Calculated properties

Compound & Symmetry & Theory & Remark & Result \\
\hline
hexagonal Mn$_{6}$GaSn & P$\bar{6}$m2 & DFT-LDA & - & net moment 7.13 μB per formula unit \\
post-perovskite NaIrO$_{3}$ & - & GGA-PBE & - & magnetic moment 0.00 μB per formula unit \\
orthorhombic LaAuAl & Pnma & r²SCAN & - & total spin moment 0.00 μB/formula unit \\
monoclinic Na$_{4}$V$_{2}$(PO$_{4}$)$_{3}$ & Cc & r²SCAN+U & - & total spin moment 5.00 μB per formula unit \\
tetragonal HfTa$_{4}$Fe$_{6}$Sb$_{5}$ & I$\bar{4}$ & r²SCAN & - & magnetic moment 1.00 μB/formula unit \\
Ni4Au2Si7 & C2/m & r²SCAN & - & magnetic moment 0.00 μB/formula unit \\
tetragonal TlBa$_{2}$La$_{2}$Cu$_{2}$O$_{9}$ & I4/mmm & r²SCAN & - & magnetic moment per formula unit 0.00 μB \\
Y2Cu2O5 & Pna21 & r²SCAN+U & the magnetic order is undecided & magnetic moment per formula unit 0.00 μB \\